Ca2Au4Zn5 [Fmmm]
functional: r2SCAN
DOS at E_F with SOC: 0.44 per eV per atom

Sr2LaSb2 [P-3m1]
functional: r2SCAN+rVV10
DOS at E_F with SOC: 0.44 per eV per atom